Computed values

According to r2SCAN+U, Mn₆OF₁₁ (C2) has a conduction-band density-of-states effective mass of 2.1 m0, an effective DOS Nc (T = 300 K) of 7.4e+19 cm⁻³, an energy separation to the next conduction band of the same spin of 4.02 eV, an energy separation to the opposite-spin conduction band minimum of 2.88 eV, a hole effective mass of 5.6 m0 and an effective hole mass for density of states calculations of 3.2 m0. At the r²SCAN level, AlVO4 (P-1) shows a conduction-band density-of-states effective mass of 21 m0, an effective DOS Nc (T = 300 K) of 2.4e+21 cm⁻³, an energy separation between the two lowest conduction bands of 0.00 eV, a hole effective mass of 6.2 m0, an effective hole mass for density of states calculations of 7.0 m0 and a VB effective density of states at room temperature of 4.6e+20 cm⁻³.